Task: estimate the r²SCAN result for Ac₂UPuN₄ (P2/m).
Answer: energy above hull (E_hull) 7 meV per atom, cohesion energy 5.81 eV/atom, DOS at EF 0.45 per eV per atom, bare Sommerfeld coefficient 8.40 mJ/(mol K²), calculated density 11.81 g/cc and SOC-corrected formation energy -1.461 eV/atom

Task: estimate the r²SCAN result for LaNiRhGa₂ (P4/nmm).
Answer: energy above hull (E_hull) 42 meV per atom, cohesion energy 4.64 eV/atom, DOS at EF 0.64 per eV per atom, bare Sommerfeld coefficient 7.60 mJ/(mol K²) and calculated density 8.03 g/cc

Q: What does r²SCAN give for Cu₂AuSbS₄ (I-42m)?
A: The energy above hull (E_hull) is 99 meV per atom, the cohesion energy is 3.38 eV/atom, the DOS at EF is 0.04 per eV per atom, the bare Sommerfeld coefficient is 0.80 mJ/(mol K²), the calculated density is 5.77 g/cc and the SOC-corrected formation energy is -0.178 eV/atom.

Q: What does PBEsol+DMFT give for Lu₂Mo₂C₃ (C2/m)?
A: The electronic heat capacity coefficient is 5.313 mJ/(mol K²).